Q: What does r2SCAN+rVV10 give for Ba4BiAsO (I4mm)?
A: The electron effective mass m* is 0.28 m₀.

Task: estimate the r2SCAN meta-GGA result for ordered Cd₀.₈₇₅Zn₀.₁₂₅Te (P3m1, no. 156).
Answer: electron effective mass m* 0.10 m₀